Simulation summary

Q: What does r²SCAN give for Cu2Ga2TeS3 (C2)?
A: The Frohlich mass (hole) is 0.56 m₀ and the me* (Fröhlich model) is 0.15 m₀.